DFT results

r2SCAN gives Li1 Nd1 O1 Se1 (P4/nmm) (remark: 4f levels left out) a hull distance of 0.0 meV/atom and a volumetric mass density of 5.58 g/cc.
TM gives Cr1 Nb2 Ru1 (Fm-3m) a V/N of 15.1 Å³ per atom.
HSE06 + spin-orbit coupling predicts that electrons in Ge2 Na6 S7 (C2/c) has a thermopower S with 1e+18 carriers/cm³ at 600 K of -458 μV/K, a thermopower S with 1e+19 carriers/cm³ at 600 K of -263 μV/K and a thermopower S with 1e+20 carriers/cm³ at 600 K of -93 μV/K.
PBEsol gives Au1 Ca2 N1 Sr1 (P4/mmm) an elastic stiffness constant C33 of 96.07 GPa, an elastic stiffness constant C44 of 23.56 GPa, a direction-averaged Drude plasma frequency of 3.232 eV, an in-plane Drude plasma frequency of 3.244 eV, an intraband plasma energy for polarisation parallel to the c axis of 3.207 eV and a (ρλ)_avg over directions of 23.02 10⁻¹⁶ Ω m².
revTPSS gives Al3 As4 Ga4 Sb3 (Imm2) a computed VBM–CBM gap of 0.43 eV.
r2SCAN predicts that Mg2AuZn3 (R-3m) has a G-modulus of 51.7 GPa, an elastic modulus of 130 GPa, a Poisson ratio (ν) of 0.26, a volumetric mass density of 7.39 g/cc, a hydrostatic bulk modulus of 89.1 GPa and a universal anisotropic index of 0.39.
r2SCAN predicts that Ag1 Al2 Cu1 S2 Te2 (P1) (P1 order with 58% unlike pairs) has a computed VBM–CBM gap of 1.28 eV.
r2SCAN+rVV10 shifted to the HSE06 gap gives C9H20Br4ClN (I-4) a photon energy at which the direct absorption coefficient reaches 1 μm⁻¹ of 4.37 eV, a computed absorption onset relative to the band gap of 0.38 eV, a photon energy at which the direct absorption coefficient reaches 10 μm⁻¹ of 4.39 eV, an absorption coefficient at 589 nm from direct transitions of 0.00 per μm and a limiting efficiency of a 0.5-micrometre-thick solar cell based on the direct absorption spectrum of 0.0 %.